Simulation summary

* Ba4CePu3O12 (space group Cm): r2SCAN+U volume of the conventional unit cell 683.2 Å³, number of formula units Z 2
* CuCd2GaS4 (space group Cm): HSE06 volume of the conventional unit cell 357.1 Å³, number of atoms in the cell 16
* Pb4GeSTe4 (space group I4mm): r2SCAN volume of the conventional unit cell 658.1 Å³, number of atoms in the cell 20, volume per atom 32.90 Å³
* CuNbO3 (space group C2/m): r2SCAN volume of the conventional unit cell (Z = 8) 550.4 Å³